Calculated properties

Ba₂ScHfO₆ [Fm3̄m, No. 225] | DFT (r2SCAN) | spin polarization of the current (negative for minority spin) -100 % | lowest intraband plasma frequency over all polarization directions 1.97 eV | intraband plasma frequency maximised over crystal directions 1.97 eV | ρ × λ 29.0 10⁻¹⁶ Ω m² | resistivity times electron mean free path along the axis where the product is smallest 29.0 10⁻¹⁶ Ω m² | ρ × λ (worst-case axis) 29.0 10⁻¹⁶ Ω m²